| compound | space group | method | result |
|---|---|---|---|
| BaAg2ZnGa | Imm2 | DFT-r2SCAN | principal EFG component V_zz at the Ba site -1.01 ×10²¹ V/m²; Ba-site field-gradient asymmetry parameter 0.22; abs(C_Q) for Ba 5.79 MHz; max. NQR freq. (Ba) 2.92 MHz; principal EFG component V_zz at the Zn site 2.21 ×10²¹ V/m²; Zn-site field-gradient asymmetry parameter 0.41 |
| Na5AmNbP4 | Cc | DFT-r2SCAN | principal EFG component V_zz at the Nb site -3.40 ×10²¹ V/m²; Nb-site field-gradient asymmetry parameter 0.35; abs(C_Q) for Nb 26.3 MHz; max. NQR freq. (Nb) 4.34 MHz |